Calculated properties

LuCd₄O(BO₃)₃ [#8] by hybrid DFT (HSE06) -> unit cell volume (36 atoms) 425.5 Å³
Li₂SrP₄O₁₂ [#5] by DFT-PBEsol -> unit cell volume (Z = 2) 492.9 Å³
ordered Si₀.₂₅Ge₀.₇₅ [#12] by DFT-PBE -> unit cell volume (16 atoms) 368.0 Å³
calcium diiodide [#164] by BEEF-vdW -> unit cell volume (Z = 1) 134.7 Å³, volume per atom 44.89 Å³
Zr₂PtS₄Se₂ [#12] by rVV10 -> unit cell volume 413.4 Å³, number of formula units Z 2
Ti₂AuB₂ [#65] by HISS+SOC -> unit cell volume 115.0 Å³, number of formula units Z 2
HfSn₂ [#140] by r2SCAN+D3(BJ)-ATM -> unit cell volume (12 atoms) 306.0 Å³
Li₅PH₂ [#123] by PBE+D3 -> unit cell volume 104.9 Å³, number of atoms in the cell 8, volume per atom 13.11 Å³
HfTi2IrSi4 [Pm] by MACE-MPA-0 (machine-learned potential) -> unit cell volume (8 atoms) 119.7 Å³, volume per atom 14.96 Å³
Ca₈Au₂In [#12] by DFT (r2SCAN) -> unit cell volume 712.1 Å³, number of atoms in the cell 22
PuMg₃Rh₄ [#123] by DFT (r2SCAN) -> unit cell volume 128.6 Å³, number of formula units Z 1
Nd₂CoAlO₆ [#14] by r2SCAN+U -> unit cell volume (20 atoms) 213.0 Å³
PdFe₆ [#12] by DFT-PBEsol -> unit cell volume 165.5 Å³, number of atoms in the cell 14
LaCu₂Al [#194] by WC -> unit cell volume 153.2 Å³, number of atoms in the cell 8
Au₂N₄TeSe [#1] by r2SCAN+D3(BJ) -> unit cell volume 192.1 Å³, number of atoms in the cell 8, volume per atom 24.02 Å³
Ra₂MgCaSe₄ [#10] by DFT (r2SCAN) -> unit cell volume 248.3 Å³, number of formula units Z 1